Calculated properties

cubic Ti3Mo (Fm-3m) | r²SCAN | formation enthalpy 0.0 eV atom⁻¹
orthorhombic MnPt6Ni5 (Immm) | r²SCAN | formation enthalpy -0.2 eV atom⁻¹
monoclinic Al2Te2BrI (Cm) | rVV10 | formation enthalpy -0.8 eV atom⁻¹
Zr2CS MAX phase (P63/mmc) | MACE-MPA-0 (machine-learned potential) | formation enthalpy -1.4 eV atom⁻¹
AuSiAs (R3m) | PET-OMAD-S (machine-learned potential) | formation enthalpy 0.0 eV atom⁻¹
Ca3Pd2In2 (Pbcm) | r²SCAN | formation enthalpy -0.7 eV atom⁻¹
rhombohedral Zr8Os (R-3), no spin | r²SCAN | formation enthalpy -0.1 eV atom⁻¹
triclinic BaPt6Si4 (P1) | r²SCAN | formation enthalpy -0.8 eV atom⁻¹
trigonal Fe3B7O13F boracite | r²SCAN+U | formation enthalpy -2.5 eV atom⁻¹
tetragonal Ca2PdGa3Al4 (P-4m2) | optB88-vdW | formation enthalpy -0.5 eV atom⁻¹
orthorhombic ordered TiSi0.5Ge0.5 (Cmmm) | HSE (remark: doubtful: it includes the strain energy of another functional's geometry) | formation enthalpy -0.5 eV atom⁻¹
Ni0.875Zn0.125O (Fm-3m), random alloy | r²SCAN+U | formation enthalpy -1.3 eV atom⁻¹
alumotantite (AlTaO4) | HSE | formation enthalpy -3.0 eV atom⁻¹
perovskite-type PrRh3B | r²SCAN | formation enthalpy -0.7 eV atom⁻¹
La2LuY3Bi6 (C2/m) | GGA-PBEsol | formation enthalpy -1.0 eV atom⁻¹
α-SnSe | HSE06, corrected for spin-orbit coupling | formation enthalpy -0.4 eV atom⁻¹; vs lab value: formation enthalpy = -94.1 kJ/mol, or -0.488 eV/atom (298 K)